Simulation summary

Formula & Space group & Theory & Result \\
\hline
RbCuCoF7 & Pc & r2SCAN+U & largest local moment 3.08 Bohr magnetons; saturation magnetisation μ_0M_s 0.00 T \\
Y2CuCoO6 & P21/m & r2SCAN+U & largest local moment 0.89 Bohr magnetons; saturation magnetisation μ_0M_s 0.00 T; magnetic energy difference ΔE = E_other − EFM (lowest-energy other order) -52 meV per magnetic atom \\